Simulation summary

Q: What does r²SCAN+rVV10 give for a-ZrHfOxNy (Zr:Hf = 61:39, O:N = 50:50) (remark: a learned potential made the glass)?
A: The vibrational contribution to the entropy at 300 K is 2.37 k_B per atom and the zero-point energy is 68.0 meV atom⁻¹.

Q: What does r²SCAN+rVV10 give for a-Sn0.65Si0.25In0.1O1.95 (remark: a learned potential made the glass)?
A: The vibrational contribution to the entropy at 300 K is 2.23 k_B per atom and the zero-point energy is 77.0 meV atom⁻¹.

Q: What does r²SCAN+rVV10 give for a-Si0.79Al0.21O1.895 (remark: a learned potential made the glass)?
A: The vibrational contribution to the entropy at 300 K is 1.70 k_B per atom and the zero-point energy is 102 meV atom⁻¹.